Simulation summary

Q: What does optPBE-vdW give for NbWCo₁₀Pt₂Al₂ (space group Imm2, no. 44) (remark: doubtful: it includes the strain energy of another functional's geometry)?
A: The ΔH_mix relative to NbCo₅PtAl (Amm2) and WCo₅PtAl (Amm2) is -5.743 meV/atom.